RbCaBr2I [Pmma], +2.4% uniaxial strain along [001], other dimensions held
functional: HSE06@PBE
theoretical smallest direct gap: 4.315 eV

cubic Br6 Cs2 Mn1 V1 [Fm-3m], transition: Curie
functional: r²SCAN+U+rVV10 fit to orders, Monte Carlo
Curie temperature by the fit to orders: 46 K

zincite (zinc oxide), -0.75% biaxial strain in the (0001) plane
functional: GGA-PBEsol
theoretical band gap: 0.7 eV
measured: unstrained ZnO (wurtzite, P63mc): band gap = 3.4 eV (300 K)

BCl2(OCH2CF3) (T = 150 °C)
functional: B3LYP-D3(BJ)
saddle energy on oxide: 0.34 eV
reaction energy on oxide: -0.69 eV

hexagonal Gd1 Mg1 Pt2 [P6_3/mmc]
functional: GGA-PBE
largest atomic moment: 6.96 μB
magnetisation: 0.00 T
size of the spin polarisation at Fermi level: 0.0 %
lead of parallel spins over the best other order: -3 meV per magnetic atom

monoclinic Bi3 Sb1 Te6 [Cm], 2D sheet, 2 layers
functional: PBE+D3(BJ)
cleavage energy: 0.5 J/m2

NaVCl3 [Pnnm]
functional: GGA-PBE
volume: 25 Å³/atom

YGaN2 [P-4m2]
functional: PBEsol on HSE06 bands + spin-orbit coupling
remark: doubtful
electron mobility at 300 K (mean over directions): 503.9 cm²/(V s)
electron mobility at 300 K (in the basal plane): 490.9 cm²/(V s)
electron mobility at 300 K (in the strained plane, on average): 490.9 cm²/(V s)
hole mobility at 300 K (along c): 58.23 cm²/(V s)
hole mobility at 300 K (normal to the strained plane): 58.23 cm²/(V s)

Cs2SbO2(PO4) [Cmcm]
functional: HSE
theoretical band gap: 4.4 eV

cubic Ir1 Pd3 [Pm-3m]
functional: GGA-PBE
density of states within about 0.4 eV of the Fermi level: 1.503 states/eV per atom
highest zone-centre vibration of the computed cell: 217.1 cm⁻¹
energy of mixing from Pd and Ir in the Fm-3m structure: 139.8 meV/atom

monoclinic As1 O3 Sb1 [Pc]
functional: HSE06+D3
static dielectric constant: 13

monoclinic Al3 As7 Ga1 In3 [Cm], substitutional Ge on the As site (GeAs) (site 3 of 7), 1 in 21
functional: LDA
theoretical widest gap near the Fermi level: 0.206 eV
theoretical gap between filled and empty levels: 0.000 eV

hexagonal ordered TlI0.5Br0.5 [P6_3/mmc]
functional: mBJ
theoretical band gap in mBJ: 2.85 eV

B2 VRu [Pm-3m], +1.8% shear strain between [001] and [110]
functional: GGA-PBE
density of states within about 0.2 eV of the Fermi level: 1.643 states/eV per atom
mean Fermi velocity: 2.937 10⁵ m/s
energy relative to the unstrained cell: 1.485 meV/atom
shear stress: 1.929 GPa

orthorhombic As1 H1 Pd1 [Imma]
functional: r²SCAN
volume: 13 Å³/atom

KHCO2 [Cmcm]
functional: r²SCAN
density: 2.04 g/cm³
energy above competing phases: 96 meV/atom
cohesive energy: 4.67 eV/atom